{"compound": "TlCu3Co4O12", "space_group": "Im-3", "method": "r2SCAN+U shifted to the HSE06 gap", "direct absorption at 589 nm [per μm]": 3.0, "efficiency of an ideal solar cell 0.5 μm thick by direct absorption [%]": 22.3}
{"compound": "K4LiO12Pu3", "space_group": "#229", "method": "r2SCAN shifted to the HSE06 gap", "direct absorption at 589 nm [per μm]": 0.00, "efficiency of an ideal solar cell 0.5 μm thick by direct absorption [%]": 9.2}